Calculated properties

compound & space group & system & theory & remark & result \\
\hline
orthorhombic In2CrS4 & Imma & - & r2SCAN meta-GGA & - & maximum spin moment within an atomic sphere 3.32 μ_B; mean spin splitting ⟨ΔE_s⟩ of the filled bands (topmost 1 eV) 0.033 eV; average spin splitting in the lowest 1 eV of unoccupied states 0.053 eV; max. current spin polarization P_max 23 %; energy of the most stable non-altermagnetic spin configuration with respect to the most stable altermagnetic one 3.4 meV per magnetic atom \\
tetragonal Ag3Ga2P3 & P-4m2 & - & r²SCAN+rVV10 & - & crystal density 6.25 g/cm3; formation energy with respect to competing phases 239 meV atom⁻¹; cohesive energy 3.30 eV/atom; Fermi-level density of states 0.27 per eV per atom \\
interface between crystalline Mo3TiC4 and amorphous ZrO2 & - & - & r2SCAN meta-GGA & a learned potential made the glass & separated-electrode WF 3.971 eV; unrelaxed work of separation 1.271 J/m2 \\
hexagonal Mg2Ni & - & - & r2SCAN meta-GGA & - & phonon energy ħω below which 50% of the resistivity ρ(77 K) arises 12 meV \\
triclinic Ga4Se3S5 & P1 & +2.4% biaxial strain in the (001) plane, other dimensions held & mTASK & - & calculated E_g^dir 2.135 eV \\
avogadrite (potassium fluoborate) & - & - & r2SCAN meta-GGA & - & pressure coefficient of the highest-frequency mode 3.0 cm-1/GPa; γ_i of the highest-frequency mode 0.06; γ_min for phonon modes with ω ≥ 50 cm-1 0.02; B 24 GPa \\
tetragonal HfAgGa2 & P4/mmm & on the lattice of NbAgGa2 & HSE06 hybrid DFT & - & calculated VBM–CBM gap 0.0 eV \\
NbSeO5 & P1 & - & HSE06 hybrid DFT & - & optical permittivity ε_opt 3.89; real part of the refractive index 1.97; double refraction 0.314; normal-incidence reflectivity from ε_∞ 0.107; high-frequency polarizability α_∞ 11.1 Å³ per formula unit \\
ZrNb2C2 & Immm & - & r2SCAN meta-GGA & - & vibrational contribution to the free energy at 50 K 67 meV atom⁻¹; vibrational contribution to the free energy at 100 K 65 meV atom⁻¹; vibrational contribution to the free energy at 200 K 57 meV atom⁻¹; vibrational contribution to the free energy at 298 K 41 meV atom⁻¹; vibrational contribution to the free energy at 600 K -44 meV atom⁻¹; vibrational contribution to the free energy at 1000 K -213 meV atom⁻¹ \\
monoclinic strontium arsenide & C2/m & substitutional tin on the arsenic site, 1 in 14 & r2SCAN meta-GGA & - & calculated gap between the highest occupied and lowest unoccupied levels 0.150 eV \\
orthorhombic NbGaSi & Cmcm & - & r2SCAN meta-GGA & - & elastic stiffness C44 125 GPa; elastic stiffness C55 153 GPa; elastic stiffness C66 114 GPa \\
trigonal SiAs4Te7 & P-3m1 & - & HSE06 + spin-orbit coupling & - & thermoelectric power of the undoped crystal at 300 K with density-of-states scattering -253 μV/K; thermoelectric power of the undoped crystal at 900 K with density-of-states scattering -88 μV/K \\
monoclinic Pd2Ni3In2 & C2/m & - & DFT (PBEsol) & - & lowest Γ-point phonon frequency excluding acoustic modes (imaginary reported as negative) 79.24 cm-1 \\
rhombohedral Sr3Lu4O9 & R-3 & - & r²SCAN+rVV10 & - & magnetic moment 0.0 μB/atom \\
cubic BaSrScHfO6 & F-43m & - & DFT (PBEsol) & - & mean density of states in a window of roughly ±0.2 eV centred on E_F 0.697 states/eV per atom; G_Hill 78.93 GPa; Young's modulus (Voigt–Reuss–Hill average) 200.3 GPa; stiffness matrix element C11 291.1 GPa; stiffness matrix element C12 70.76 GPa; stiffness matrix element C44 62.98 GPa \\
monoclinic Cu2MnHfS4 & C2/c & - & r²SCAN+rVV10 & - & volume 18 A^3/atom \\
C6H18BGaO & P21/c & - & revPBE0 & - & calculated VBM–CBM gap 7.8 eV \\
orthorhombic Ag4Ga & Fdd2 & - & r2SCAN meta-GGA & - & nearest-neighbour bond length d(Ag–Ga) 2.71 Å \\
rhombohedral Cs4La3ErS8 & R-3m & - & r²SCAN+rVV10 & - & formation energy per atom -2.2 eV/atom \\
Cs6US6 & R-3 & - & r²SCAN+rVV10 & - & Pugh's ratio B/G 2.15; speed of sound (longitudinal) 2.90 km s⁻¹; transverse acoustic velocity 1.56 km s⁻¹; Debye-averaged speed of sound 1.74 km s⁻¹; θ_Debye 160 K; minimum lattice thermal conductivity 0.32 W m⁻¹ K⁻¹ \\
Na2Se2 & P63/mmc & - & HSE06 + spin-orbit coupling & - & thermopower S (undoped, a direction, 900 K) -452 μV/K \\
triclinic KYHP3O10 & P-1 & - & r2SCAN meta-GGA & - & pressure derivative of the band gap 90.1 meV/GPa; calculated volume deformation potential of the band gap a_V -3.77 eV; calculated direct band gap deformation potential ∂E_g,dir/∂ln V -4.34 eV; bulk modulus under hydrostatic loading 41.9 GPa \\
tetragonal Zr2Co2Ir2ZnIn & P-4m2 & - & r2SCAN meta-GGA & - & unscreened Drude ħω_p 3.72 eV; smallest principal value of unscreened ħω_p 3.48 eV; lowest-energy plasmon 14.54 eV; absorptance averaged over the solar spectrum in the opaque limit 50 %; luminous transmittance of a 10 nm thick film 22 %; hyperbolic bandwidth 0.00 eV \\
orthorhombic MgZnTe2 & Pmn2_1 & - & r²SCAN+rVV10 and r²SCAN & - & main Raman peak position 62 cm-1; area % of the strongest Raman peak 28; scattering efficiency of the strongest Raman line 46 ×10⁻⁹ per cm per sr; Raman scattering efficiency dS/dΩ summed over all modes 170 ×10⁻⁹ per cm per sr; directionally averaged high-frequency permittivity 6.21 \\